Calculated properties

With PBEsol+DMFT, we obtain for a tetragonal YFe2Ge2(100) slab (space group I4/mmm) (5.9 Å thin film) an electronic heat capacity coefficient γ of 52.65 mJ/(mol K²).